Computed values

Ge(SH)2S in Imm2 | r2SCAN+rVV10 shifted to the HSE06 gap | refractive index for 589 nm light polarised parallel to the a-axis 2.27 | n_b(589 nm) 2.16 | refractive index n in the crystallographic c direction at λ = 589 nm 2.22
melt-quenched amorphous S-Se-Ga-Te (27 at.% Se, 22 at.% Ga and 21 at.% Te, balance S) | r2SCAN with HSE06's shift (remark: a learned potential made the glass) | n at 1550 nm 3.414
Mg2SCl2 in P-3m1 | hybrid DFT (HSE06) | calculated band gap 5.1 eV
wurtzite aluminum nitride, Hf interstitial migration, net charge +4 | DFT (r2SCAN) (remark: In r2SCAN a form with the displaced host atom further from the guest, or the host further rearranged, lies up to 0.6 eV below the lowest compact form; this method missed its lab check) | hopping barrier within the (0 0 1) plane 1.80 eV
MnS (manganese sulfide) in Cmc21, keeping the MnSe lattice | hybrid DFT (HSE06) | highest spin magnetic moment among all atomic sites 4.590 Bohr magnetons [observed: unstrained MnS (α, Fm-3m): ordered moment = 5 μB (for Mn, 4.2 K)]
Bi2Co2Hf7 in Imm2 | DFT (r2SCAN) | color coordinate L* 75 | a* coordinate in CIELAB color space 1 | colour coordinate b* -1 | chroma C* 2
hexagonal close-packed nickel | hybrid DFT (HSE06) (remark: doubtful: the run may have ended in a false, metastable or unconverged electronic or spin state; without LO-TO splitting) | maximum zone-center phonon frequency (no LO-TO splitting) 265 cm⁻¹
YHfZr2 in P4/mmm | DFT-PBEsol | elastic Debye temperature θ_D 250.8 K
PtMoSe2Te2 in Cm | hybrid DFT (HSE06) | calculated band gap 0.0 eV
Pa2O4Te in R-3m | DFT (r2SCAN) | nearest-neighbour Pa–O distance 2.20 angstrom | nearest-neighbour O–Te distance 3.25 angstrom
InBi3S6 in R3m | r2SCAN+rVV10 and r2SCAN | electron–LO-phonon coupling constant α_e 0.839 | polaronic binding energy of a conduction electron 24 meV | electron effective mass including polaronic renormalisation 0.29 mₑ | Frohlich coupling strength for holes 1.56 | E_b (hole polaron) 46 meV | polaron-renormalized hole effective mass 1.4 mₑ
RbZn2BO3Cl2 in R32 | DFT (r2SCAN) | electronic part of the relative permittivity (ε_el) 2.39 | lattice contribution to the permittivity ε_latt 2.34 | index of refraction (n) 1.55 | optical anisotropy Δn 0.004 | sub-gap reflectivity R 0.046 | electronic polarizability α_e 14.8 Å³ per formula unit